- CuAgGa2Se4 [I-4]: DFT-HSE06 unit cell volume 376.9 Å³, number of atoms in the cell 16
- Li5Ni3Mn2O10 [P1]: r²SCAN+U unit-cell volume (Z = 1) 171.2 Å³
- BiCuOS [P4/nmm]: DFT-r2SCAN unit-cell volume (8 atoms) 128.4 Å³, volume per atom 16.05 Å³
- Sc2B2O4SeS [Cm]: SevenNet-0 (machine-learned potential) cell volume V 339.6 Å³, number of atoms in the cell 20